Computed values

| Formula | Space group | System | Method | Remark | Result | experiment |
|---|---|---|---|---|---|---|
| Ni₄InSb | Cmcm, orthorhombic | - | DFT-r2SCAN | - | imaginary part of the interband dielectric function at 0.5 eV 59; imaginary part of the interband dielectric function at 0.75 eV 63; imaginary part of the interband dielectric function at 1 eV 64; imaginary part of the interband dielectric function at 1.25 eV 40; imaginary part of the interband dielectric function at 1.5 eV 33; imaginary part of the interband dielectric function at 2 eV 18 | - |
| Ba₃ZnO | Pm3̄m, cubic | - | DFT-HSE06 | without LO-TO splitting | highest phonon wavenumber at q = 0 (without LO–TO splitting) 147 cm^-1 | - |
| ZrNi4Cu | F-43m | - | DFT-r2SCAN | - | shortest Ni–Ni distance 2.34 Å; minimum Ni–Cu interatomic distance 2.76 Å; minimum Zr–Ni interatomic distance 2.77 Å | - |
| Eu₂SiO₃Cl₂ | I4/m, tetragonal | - | DFT-HSE06 | - | calculated Eg 3.04 eV | - |
| KFeTeO₆ | P312, trigonal | - | r²SCAN+U | - | calculated Eg^dir 1.78 eV; calculated band gap including spin-orbit coupling 1.69 eV | - |
| ZnSiO₃ | R32, rhombohedral | -1.5% isotropic strain within the (0001) plane | DFT-PBEsol | - | lowest zone-centre optic mode frequency (negative when imaginary) 95.78 cm^-1; ε∞ (isotropic average) 3.850; n∞ (orientational average) 1.962; birefringence (ne − no) -0.033 | unstrained ZnSiO3 (amorphous): refractive index 1.65 (at 589 nm) |
| La4PtAsTe2 | P2/m | - | r²SCAN+rVV10 | metallic, and in good metals electrons carry most of the heat | Pugh ratio (K/G) 2.29; longitudinal sound velocity 3.71 km s⁻¹; sound velocity vT (shear mode) 1.95 km s⁻¹; average sound velocity 2.18 km s⁻¹; Debye characteristic temperature 206 K; κph,min 0.43 W/m-K | - |
| ScTeS | Cmcm, orthorhombic | - | r²SCAN+rVV10 | - | real dielectric function ε1(633 nm) 6.3; ε2 at 633 nm 7.2 | - |